Task: estimate the BEEF-vdW, on RPBE's structures result for the (100) surface of rock-salt LaSb in Fm-3m (slab: large).
Answer: ΔE_ads of O* (DFT, BEEF-vdW) -0.63 eV